Zr₃Cu₄Ga₄ (#71) was studied in r²SCAN, where its shear modulus equals 75.5 GPa, its Young's modulus equals 191 GPa, its Poisson ratio equals 0.26, its density equals 7.72 g/cm³, its hydrostatic bulk modulus equals 135 GPa and its universal anisotropy index equals 0.32.

Within HSE, SnSi₂₃ (#223) is found to have a computed band gap of 0.0 eV.

Within r2SCAN+U, Bi₂MnScO₆ (#15) is found to have a quadrupole coupling size (Mn) of 17.5 MHz, a highest NQR line (Mn) of 5.05 MHz, a field gradient Vzz (Sc) of -3.16 ×10²¹ V/m², a field gradient's asymmetry (Sc) of 0.74, a quadrupole coupling size (Sc) of 16.8 MHz and a highest NQR line (Sc) of 3.40 MHz.

V4Zn (I4/mmm) was studied in r²SCAN, where its states at the Fermi level per eV per atom of its element (V 3d) equals 1.03 and its states at the Fermi level per eV per atom of its element (Zn 3d) equals 0.024.

pyrite-type CoPS was studied in r²SCAN, where its energy of formation equals -0.6 eV per atom.

PtAs₂ (#58) was studied in HSE, where its computed band gap equals 0.0 eV. In the lab, PtAs2 (Pa-3) shows a band gap of 0.5 eV.

Within r²SCAN, an interstitial platinum atom in glassy La₁₈.₁₈Si₁₈.₁₈O₆₃.₆₄ (at.%) (EF = E_VBM, μ_Pt = E(fcc Pt) per atom, average over sites) (remark: the same calculation in HSE06 failed its lab check; a learned potential made the glass) is found to have a formation energy (charge +3) of -1.51 eV, a formation energy (charge +2) of -1.31 eV, a formation energy (charge +1) of 0.95 eV, a formation energy (charge 0) of 2.50 eV and a formation energy (charge -1) of 6.43 eV.

Within r²SCAN, AgCu₂F₈ (#14) is found to have an energy of formation of -1.5 eV per atom.

Within r2SCAN+U, FeP₄O₁₂ (#15) is found to have a largest spin moment within a sphere of 4.09 μB.

ReMo2Te6 (C2/m) was studied in r2SCAN+rVV10, where its density equals 8.161 g/cm³, its mean distance to the nearest neighbour equals 2.668 Å, its lattice constant a equals 15.64 Å, its lattice constant b equals 3.511 Å, its lattice constant c equals 9.353 Å and its β of the conventional cell equals 115.0 °.

Within BEEF-vdW, a Ba₂Au₂Sn(010) slab (#71) (t_film = 12.8 Å) is found to have a work function of 3.4 eV.

CuHgInTe3 (Cm) was studied in M06-SX, where its computed band gap equals 0.7 eV.